Computed values

At the r2SCAN with HSE06 band edges level, a Sc_Mg center in cubic Mg₃As₂ (space group #206) (in the growth limit that most favours this defect) (remark: further charges may be stable) shows a formation energy ΔE_f with the Fermi level at the center of the bandgap of 0.27 eV.
At the r²SCAN level, hexagonal Eu₃AlVS₇ (space group #173) shows a net magnetization of 0.91 T and a P(E_F) of 100 %.
According to r²SCAN, triclinic Fe₅Co₂ (space group #2) has an elastic constant C11 of 346 GPa, an elastic constant C12 of 112 GPa, an elastic constant C13 of 116 GPa, an elastic constant C22 of 354 GPa, an elastic constant C23 of 126 GPa and an elastic constant C33 of 356 GPa.
At the r²SCAN level, YScAl3Si2 (space group Cm) shows an unscreened plasma energy of the conduction electrons of 4.30 eV, a lowest unscreened intraband plasma energy over electric-field directions of 3.90 eV, a lowest bulk plasmon energy of 15.80 eV, a solar absorptance of an opaque sample of 41 %, a daylight transmission at 10 nm thickness of 17 % and a width of the energy range where the principal components of Re ε differ in sign of 0.00 eV.
At the r2SCAN+rVV10 with HSE06 band edges level, a BaTiO₃ (100) (P4mm)/Ag₂SiS₃ (001) (P2₁/c) heterostructure shows a valence band step from Ag₂SiS₃ to BaTiO₃ of -1.91 eV and a conduction band step from Ag₂SiS₃ to BaTiO₃ of -1.13 eV.
At the r²SCAN level, tetragonal ordered SrAu₂Ge₀.₅Si₁.₅ (space group #115) shows an interband part of Im ε(ω) at a photon energy of 3 eV of 9.1 and an interband part of Im ε(ω) at a photon energy of 5 eV of 6.3.
According to r2SCAN+rVV10, Fm-3m Cu(111) on Imma Ca3GeO(121) has a shortest nearest-neighbor distance across the interface of 2.58 angstrom and a dipole-induced potential shift at the interface of 2.60 eV.
At the r²SCAN level, trigonal SmGdO₂Se (space group #156) (remark: 4f levels left out) shows an energy above the convex hull of 1 meV/atom, a ρ of 7.58 g/cm³ and a net magnetic moment excluding Sm 4f moments of 0.00 μB per formula unit.